First-principles data

PBEsol+DMFT gives the titanium gallium boride Ti3GaB (Pm-3m) an electronic heat capacity coefficient of 9.070 mJ/(mol K²). PBEsol+DMFT gives the copper silver nickel oxide Cu2AgNi3O6 (C2/m) an electronic heat capacity coefficient of 77.03 mJ/(mol K²). PBEsol+DMFT predicts that Sc3RuIr2Al3 (P-62m) has an electronic heat capacity coefficient of 21.240 mJ/(mol K²). PBEsol+DMFT predicts that the Ca-Rh-Bi compound CaRhBi2 (P4/nmm) has an electronic heat capacity coefficient of 7.716 mJ/(mol K²). PBEsol+DMFT gives C11b Ti2Pd (-2.25% uniaxial deformation along [100]) an electronic heat capacity coefficient of 5.373 mJ/(mol K²). PBEsol+DMFT predicts that the cobalt copper selenide Co4CuSe8 (F-43m) (+2.4% uniaxial deformation along [001]) has an electronic heat capacity coefficient of 22.74 mJ/(mol K²). PBEsol+DMFT gives the Ir-Rh-Al compound IrRhAl4 (C2/m) an electronic heat capacity coefficient of 3.036 mJ/(mol K²). PBEsol+DMFT gives the Ti-Zn compound TiZn3 (P63/mmc) an electronic heat capacity coefficient of 6.136 mJ/(mol K²). PBEsol+DMFT gives B2 nickel monoaluminide (NiAl) an electronic heat capacity coefficient of 2.006 mJ/(mol K²). PBEsol+DMFT gives LaFe2Si2N (Cmmm) (remark: not the ground state) an electronic heat capacity coefficient of 42.990 mJ/(mol K²). PBEsol+DMFT predicts that the Pd-Al compound Pd2Al (P63/mmc) has an electronic heat capacity coefficient of 1.872 mJ/(mol K²). PBEsol+DMFT predicts that VWCN (P3m1) (+1.6% uniaxial strain along [11-20]) has an electronic heat capacity coefficient of 1.924 mJ/(mol K²). PBEsol+DMFT gives rhodium aluminide (RhAl) (P213) (lattice fixed to that of PtAl) an electronic heat capacity coefficient of 0.682 mJ/(mol K²). PBEsol+DMFT gives the Sr-Co-Cu-Zn compound SrCoCuZn (R3m) an electronic heat capacity coefficient of 10.660 mJ/(mol K²). PBEsol+DMFT gives Zr2Nb2CN (P2/m) an electronic heat capacity coefficient of 5.388 mJ/(mol K²). PBEsol+DMFT predicts that the cobalt nickel vanadium arsenide CoNiV2As4 (P-3m1) has an electronic heat capacity coefficient of 15.192 mJ/(mol K²). PBEsol+DMFT predicts that FePdP (P4/nmm) has an electronic heat capacity coefficient of 12.372 mJ/(mol K²). PBEsol+DMFT gives Ti2AlC (R-3m) (-1% biaxial strain in the (11-20) plane) an electronic heat capacity coefficient of 3.564 mJ/(mol K²). In experiments on unstrained Ti2AlC (MAX phase, P63/mmc), the Sommerfeld coefficient is 4.6 mJ/(mol K²) (low-temperature heat capacity). PBEsol+DMFT gives Mg2CoSn (P63/mmc) an electronic heat capacity coefficient of 7.384 mJ/(mol K²). PBEsol+DMFT gives ordered AuNiAs0.5P0.5 (P4mm) an electronic heat capacity coefficient of 4.401 mJ/(mol K²). PBEsol+DMFT predicts that the Ti-Ta-Au compound Ti2TaAu (Ama2) has an electronic heat capacity coefficient of 9.492 mJ/(mol K²). PBEsol+DMFT predicts that the Sc-Hf-Ir-Co compound ScHfIrCo (F-43m) ((110) in-plane biaxial strain of +2%) has an electronic heat capacity coefficient of 15.012 mJ/(mol K²). PBEsol+DMFT predicts that NbB4 (P63/mmc) has an electronic heat capacity coefficient of 3.950 mJ/(mol K²). PBEsol+DMFT predicts that SrRu2GeAs (I4mm) has an electronic heat capacity coefficient of 6.235 mJ/(mol K²). PBEsol+DMFT predicts that Hf2VSe4Te2 (P3m1) (lattice fixed to that of Hf2SnSe4Te2) (remark: doubtful: the k-mesh, or the interpolation on it, may be too coarse) has an electronic heat capacity coefficient of 77.562 mJ/(mol K²). PBEsol+DMFT predicts that the Ta-V-Pt compound Ta2VPt (P4/mmm) has an electronic heat capacity coefficient of 10.112 mJ/(mol K²). PBEsol+DMFT gives the tantalum niobium germanide TaNb2Ge6 (C222) an electronic heat capacity coefficient of 11.007 mJ/(mol K²). PBEsol+DMFT gives the molybdenum copper boride MoCu2B4 (Immm) (+0.75% uniaxial deformation along [010]) an electronic heat capacity coefficient of 11.781 mJ/(mol K²). PBEsol+DMFT gives the Sc-Co-Pt-Ag compound Sc2Co3PtAg2 (Fmmm) an electronic heat capacity coefficient of 72.344 mJ/(mol K²). PBEsol+DMFT predicts that the Co-Ni-Ag compound Co2NiAg (P4mm) has an electronic heat capacity coefficient of 81.48 mJ/(mol K²). PBEsol+DMFT predicts that Au5Pd (P4/mmm) has an electronic heat capacity coefficient of 4.182 mJ/(mol K²). PBEsol+DMFT gives a (010) film of MgNi5 (about 11 Å thick, with Pt for the outermost Ni) an electronic heat capacity coefficient of 47.430 mJ/(mol K²).